First-principles data

formula; symmetry; theory; shear modulus [GPa]; Young's modulus [GPa]; Poisson ratio; density [g/cm³]; hydrostatic bulk modulus [GPa]; universal anisotropy index
AsGe3Ir4La2; P-4m2; DFT-r2SCAN; 66.3; 175; 0.32; 11.9; 163; 0.03
Cu(C4H4N2)(SCN); P21; r2SCAN+rVV10; 8.4; 22.0; 0.32; 2.14; 18.6; 3.0